Calculations on Li₆BeV₃O₃H₆F₂₃ (R3, No. 146) with HSE06 yield a cell volume V (hexagonal axes) of 2706 Å³, a number of atoms in the cell of 126 and a volume per atom of 21.48 Å³.
With r2SCAN, we obtain for YAgSe₂ (P2₁2₁2₁, No. 19) a cell volume V of 398.9 Å³ and a number of atoms in the cell of 16.
With r2SCAN, we obtain for Y₆Zn₃HgIn₂ (I4mm, No. 107) a cell volume V of 585.8 Å³, a number of formula units Z of 2 and a volume per atom of 24.41 Å³.
With GFN1-xTB (tight binding), we obtain for In₂Ga₄PAs₅ (Pmm2, No. 25) a cell volume V (Z = 1) of 290.4 Å³.